- PtS (platinum(II) sulfide) (space group #84): HSE06 volume of the conventional unit cell 273.0 Å³, number of atoms in the cell 16
- Eu3S4 (space group I-43d): BLYP volume of the conventional unit cell (28 atoms) 676.8 Å³
- RuRh (space group #51): GGA-PBEsol volume of the conventional unit cell (Z = 2) 53.63 Å³
- Pd₂TlTe (space group #57): r2SCAN+rVV10 volume of the conventional unit cell 339.7 Å³, number of formula units Z 4
- Sc₆N₃S₂O (space group #12): r²SCAN volume of the conventional unit cell 320.1 Å³, number of formula units Z 2
- CaIr2O5 (space group Cmc21): r²SCAN volume of the conventional unit cell (32 atoms) 366.1 Å³
- Mg₃ZnO₄ (space group #65): PET-OMAD-S+D3(BJ) (machine-learned potential) volume of the conventional unit cell 147.8 Å³, number of formula units Z 2
- CaTl₂GeSe₄ (space group #121): GGA-PBEsol volume of the conventional unit cell (Z = 2) 429.4 Å³
- GeSiO₄ (space group #113): MACE-MPA-0 (machine-learned potential) volume of the conventional unit cell 106.4 Å³, number of formula units Z 2
- CsKSc2O4 (space group Pm): r²SCAN volume of the conventional unit cell 120.3 Å³, number of formula units Z 1
- Zr₃O₄F₄ (space group #65): r²SCAN volume of the conventional unit cell 305.1 Å³, number of atoms in the cell 22, volume per atom 13.87 Å³
- Ti₂SiGe₃ (space group #156): optPBE-vdW volume of the conventional unit cell 146.1 Å³, number of formula units Z 1
- CaCuAs (space group #109): GGA-PBEsol volume of the conventional unit cell (Z = 4) 236.6 Å³, volume per atom 19.71 Å³
- Al₂NP (space group #160): GGA-PBE volume of the conventional unit cell (hexagonal axes) 184.3 Å³, number of atoms in the cell 12
- Ti₃AuN (space group #194): GGA-PBEsol volume of the conventional unit cell 137.1 Å³, number of atoms in the cell 10, volume per atom 13.71 Å³
- In₂BP₃O₁₂ (space group #176): r²SCAN volume of the conventional unit cell 454.7 Å³, number of atoms in the cell 36